{"formula": "K2CdO2", "sg": "I4/mmm", "xc": "DFT (PBEsol)", "volume of the conventional unit cell [Å³]": 208.0, "number of atoms in the cell": 10}
{"formula": "ZrTi2O6", "sg": "Cm", "xc": "OFR2", "volume of the conventional unit cell [Å³]": 206.6, "number of atoms in the cell": 18}
{"formula": "In2B4P3Sb3", "sg": "P3m1", "xc": "DFT (PBEsol)", "volume of the conventional unit cell [Å³]": 229.0, "number of atoms in the cell": 12}
{"formula": "face-centered cubic lead", "xc": "WC", "volume of the conventional unit cell [Å³]": 123.3, "number of atoms in the cell": 4}
{"formula": "Mo2Co3NiSi6", "sg": "Pm", "xc": "r2SCAN meta-GGA", "volume of the conventional unit cell (12 atoms) [Å³]": 160.7, "volume per atom [Å³]": 13.39}
{"formula": "La5MgPtCu", "sg": "Amm2", "xc": "DFT (PBE)", "volume of the conventional unit cell (16 atoms) [Å³]": 474.4}
{"formula": "Y2GeCl2", "sg": "P-3m1", "xc": "HSE06+D3", "volume of the conventional unit cell [Å³]": 134.3, "number of formula units Z": 1}
{"formula": "Ba2ZrPbO6", "sg": "P4/mmm", "xc": "PET-OMat-S (machine-learned potential)", "volume of the conventional unit cell (10 atoms) [Å³]": 157.6}
{"formula": "Ir7Sn", "sg": "Fm-3m", "xc": "r2SCAN meta-GGA", "volume of the conventional unit cell [Å³]": 475.6, "number of formula units Z": 4}
{"formula": "NaNSiO", "sg": "R3m", "xc": "SCAN", "volume of the conventional unit cell (hexagonal axes) [Å³]": 192.1, "number of atoms in the cell": 12}
{"formula": "Cu16PdB16Se15S16", "sg": "P1", "xc": "r2SCANh", "volume of the conventional unit cell (Z = 1) [Å³]": 983.7}
{"formula": "MgSc2In", "sg": "Pmmm", "xc": "WC", "volume of the conventional unit cell [Å³]": 87.98, "number of atoms in the cell": 4}